DFT results

At the HSEsol level, TiSi2-type RuAl2 (-1% biaxial strain in the (100) plane) shows a V/N of 13.2 A^3/atom.
According to r2SCAN + SOC, Y3CrGa3Ge2 [P-62m, #189] has an orbital magnetic moment of yttrium with spins along the a axis of -0.001 μB.
According to PET-OMat-S (machine-learned potential), NbW3RuC5 [P3m1, #156] has a lowest ω_opt(Γ) (< 0 if imaginary) of 85.16 cm-1.
According to r²SCAN, SrSn(PO4)2 [C2/c, #15] (at 600 K) has a frequency ω at which the normalized cumulative κL reaches 50% of 58 cm-1 and a frequency ω at which the normalized cumulative κL reaches 90% of 338 cm-1.
According to HSE06, Ru2CuAl3 [Cmmm, #65] (on the lattice of Ru2AuAl3) has a lowest ω_opt(Γ) (< 0 if imaginary) of 135.2 cm-1.
At the r2SCAN+rVV10 level, rock-salt LaSe shows a perceptual lightness L* of 58, a color coordinate a* of 1, a b* of 13 and a chroma (C*ab) of 13.
According to r2SCAN with hybrid band edges, the single-layer WS2–a-Tm0.8Y0.2O1.5 interface (remark: a learned potential made the glass; this method failed its lab check; 4f levels left out) has a conduction-edge offset (insulator minus the semiconductor) of 3.063 eV and a valence-edge offset (barrier for holes from the semiconductor into the insulator) of 0.546 eV.
According to r²SCAN, LaNi3Pt2 [Cmmm, #65] has an interband part of Im ε(ω) at a photon energy of 0.5 eV of 57, an interband part of Im ε(ω) at a photon energy of 0.75 eV of 46, an interband part of Im ε(ω) at a photon energy of 1 eV of 42, an interband part of Im ε(ω) at a photon energy of 1.25 eV of 37, an interband part of Im ε(ω) at a photon energy of 1.5 eV of 33 and an interband part of Im ε(ω) at a photon energy of 2 eV of 25.
According to r²SCAN, Cu3(PO4)2 [P-3m1] has an average electron effective mass of 14.00 m_e.
At the RPA+ on HSE06's orbitals level, vacancy-mediated N diffusion on the O sublattice in corundum Al2O3 (-1 charge state) (remark: At the highest saddle the closed shell isn't the lowest electronic state; this method missed its lab check) shows an energy barrier for migration in three dimensions of 5.36 eV.
According to r2SCAN+rVV10, ScInBiO2 [I4mm, #107] has a calculated band-gap energy of 0.00 eV.
According to r²SCAN, Rb2LiScF6 [Fm-3m] has a K0 of 47 GPa.
Experimentally, unstrained HfO2 (monoclinic, P21/c) has a band gap of 6.0 eV (approximate). At the r²SCAN level, monoclinic HfO2 [P21/c] (-2.4% uniaxial strain along [100]) shows a calculated band-gap energy of 4.67 eV.
At the r²SCAN level, a (010)-cut slab of Ti3Ir2NiIn2Al (about 13 Å thick (on the ordered crystal's own axes), with Ga for the outermost In) shows a DOS within ~0.2 eV of EF of 0.575 states/eV per atom.
According to r2SCAN+U+rVV10, KFeH4P4O14 [P-1, #2] has an electric field gradient Vzz at K of -3.45 ×10²¹ V/m², a K quadrupolar asymmetry parameter ηQ of 0.12, a magnitude of CQ(K) of 5.04 MHz, a max. NQR freq. (K) of 2.52 MHz, an electric field gradient Vzz at Fe of 1.94 ×10²¹ V/m² and a Fe quadrupolar asymmetry parameter ηQ of 0.55.
At the RPBE level, ZrAu2 [I4/mmm, #139] (remark: in its own antiferromagnetic order) shows a net magnetic moment μ of 0.00 Bohr magnetons per atom.